Simulation summary

r2SCAN run on orthorhombic Mo-Cr-Al-Ga compound MoCr5AlGa (No. 25), ε_biax = -1.2% in the (001) plane finished: volume = 12.2 Å³/atom